Simulation summary

1. MgCo$_3$MnO$_8$ [C2, #5]: r2SCAN+U nearest neighbours (Co–O) 1.85 Å, nearest neighbours (Mn–O) 1.88 Å, nearest neighbours (Mg–O) 2.08 Å
2. Y2Mn2Cu15 [R-3m]: DFT-r2SCAN nearest neighbours (Mn–Mn) 2.43 Å, nearest neighbours (Cu–Cu) 2.45 Å, nearest neighbours (Y–Cu) 3.00 Å